r²SCAN+rVV10 predicts that K3Tl3SrI8 in R-3m has a convex hull distance ΔE_hull of 23 meV atom⁻¹, an energy of cohesion of 2.90 eV atom⁻¹, a mass density of 4.49 g/cm^3 and a DFT+SOC formation energy of -1.292 eV atom⁻¹.

r²SCAN predicts that AuIn6Sn2 in P-62m has a worst-axis ρ0λ of 13.7 ×10⁻¹⁶ Ω m².

r²SCAN predicts that Nb4AlB in P4/mcc has a worst-axis ρ0λ of 20.5 ×10⁻¹⁶ Ω m².

r²SCAN+rVV10 predicts that Sr3EuO4 in Cmmm has a V/N of 16.7 A^3/atom.

r²SCAN+rVV10 predicts that NiSnSb2S6 in C2/m has a magnetization M of 0.00 μB/atom.

r²SCAN gives Pt4AgBi in F-43m a DOS at the Fermi level (SOC included) of 0.83 per eV per atom.

r²SCAN+rVV10 gives F-43m AlAs(100) on P41212 SiO2(001), fit 2 a minimum interfacial distance of 1.71 Å.

HSE predicts that CaZnO2 in R-3m has a calculated band-gap energy of 4.44 eV.